DFT results

r2SCAN+rVV10 predicts that TiWO₅ in P1̄ has a volume of the conventional unit cell (14 atoms) of 180.3 Å³ and a volume per atom of 12.88 Å³.
r²SCAN predicts that Ti₂Rh₂BiSb in Pm has a volume of the conventional unit cell of 469.2 Å³, a number of formula units Z of 4 and a volume per atom of 19.55 Å³.
LDA predicts that InCu3O2 in P2 has a volume of the conventional unit cell of 175.3 Å³ and a number of formula units Z of 2.
PBEsol gives CaPtAs2 in Cmcm a volume of the conventional unit cell (Z = 4) of 328.9 Å³ and a volume per atom of 20.56 Å³.
PBEsol predicts that Fe₂OSe in R3̄m has a volume of the conventional unit cell (hexagonal axes, 12 atoms) of 148.2 Å³.
SevenNet-0 (machine-learned potential) gives Ti₅ZnGa₂ in I4/mmm a volume of the conventional unit cell (Z = 2) of 258.3 Å³.
PBE predicts that TaAg₃ in Pm3̄m has a volume of the conventional unit cell (4 atoms) of 72.12 Å³ and a volume per atom of 18.03 Å³.
r²SCAN gives Sc4As3Te in Cmmm a volume of the conventional unit cell (Z = 2) of 346.7 Å³.
r²SCAN gives Pt₃CuAl₆ in P3m1 a volume of the conventional unit cell (Z = 1) of 156.9 Å³.
MACE-MPA-0+D3(BJ) (machine-learned potential) predicts that Hg₅S₄Se in I4̄m2 has a volume of the conventional unit cell (20 atoms) of 535.8 Å³.
MS1 predicts that Mg₂ZnHgSe₄ in Cm (remark: doubtful: the cell isn't fully relaxed) has a volume of the conventional unit cell (16 atoms) of 420.8 Å³ and a volume per atom of 26.30 Å³.
PBEsol gives Ti₃FeAl₄ in P4/mmm a volume of the conventional unit cell of 117.6 Å³ and a number of atoms in the cell of 8.
OFR2 gives Al₂B in P3̄m1 a volume of the conventional unit cell (Z = 2) of 75.62 Å³.
optB88-vdW gives nickel disilicide in Fm3̄m a volume of the conventional unit cell of 163.7 Å³ and a number of atoms in the cell of 12.
r²SCAN gives La9Fe2Sn3 in P-3m1 a volume of the conventional unit cell of 424.0 Å³, a number of atoms in the cell of 14 and a volume per atom of 30.28 Å³.
r²SCAN gives Ti4CoN2 in Cmcm a volume of the conventional unit cell of 327.6 Å³ and a number of formula units Z of 4.